Experimentally, B2O3 (amorphous) has an optical gap of 7.2 eV. At the r²SCAN+rVV10 level, B2O3-II shows a calculated energy gap of 9.4 eV.
According to r²SCAN+rVV10, orthorhombic IrW2B2 in Immm, orthorhombic has a formation energy per atom of -0.3 eV/atom.